Computed values

PET-OMat-S (machine-learned potential) predicts that CoPdNi6 in P4/mmm has a unit-cell volume of 91.18 Å³ and a number of formula units Z of 1.
DFT-r2SCAN gives tetragonal TmAu$_{4}$ in No. 87 a unit-cell volume of 186.3 Å³ and a number of formula units Z of 2.
DFT-PBE gives monoclinic TaZr$_{4}$Ti$_{3}$Si$_{8}$ in No. 6 a unit-cell volume (16 atoms) of 262.2 Å³.
DFT-HSE06 predicts that triclinic Li$_{3}$Lu$_{3}$Te$_{2}$O$_{12}$ in No. 1 has a unit-cell volume (20 atoms) of 234.8 Å³.
DFT-PBEsol gives NbNi3 in Fmmm a unit-cell volume (16 atoms) of 190.2 Å³.
MACE-MPA-0+D3(BJ) (machine-learned potential) gives triclinic C$_{8}$H$_{26}$Al$_{2}$N$_{4}$ in No. 2 a unit-cell volume (40 atoms) of 368.7 Å³.
PET-OMat-S+D3(BJ) (machine-learned potential) predicts that trigonal InGaTe$_{2}$ in No. 156 has a unit-cell volume (8 atoms) of 259.3 Å³ and a volume per atom of 32.41 Å³.
DFT-PBEsol predicts that tetragonal Rb$_{2}$NbCl$_{4}$Br$_{2}$ in No. 139 has a unit-cell volume of 518.7 Å³ and a number of formula units Z of 2.
DFT-PBE gives cubic RhPtCuAl in No. 216 a unit-cell volume (16 atoms) of 228.6 Å³.
MS-PBEl predicts that orthorhombic Hf$_{2}$ZrTiO$_{8}$ in No. 35 has a unit-cell volume of 292.7 Å³ and a number of formula units Z of 2.
DFT-r2SCAN predicts that rhombohedral Pd$_{15}$P$_{2}$ in No. 148 has a unit-cell volume (hexagonal axes) of 762.4 Å³ and a number of atoms in the cell of 51.
DFT-PBEsol gives tetragonal FeInO$_{4}$ in No. 109 a unit-cell volume (Z = 4) of 261.7 Å³.
DFT-HSE06 gives hexagonal La$_{6}$InPb$_{2}$ in No. 189 a unit-cell volume (9 atoms) of 310.9 Å³.
DFT-r2SCAN predicts that tetragonal Li$_{3}$Hg in No. 91 has a unit-cell volume of 282.7 Å³, a number of atoms in the cell of 16 and a volume per atom of 17.67 Å³.
r2SCAN+rVV10 predicts that monoclinic CaCd$_{2}$Sb$_{2}$ in No. 12 has a unit-cell volume of 284.3 Å³ and a number of atoms in the cell of 10.
PET-OMat-S (machine-learned potential) predicts that tetragonal Nb$_{8}$Ag in No. 139 has a unit-cell volume of 329.3 Å³ and a number of atoms in the cell of 18.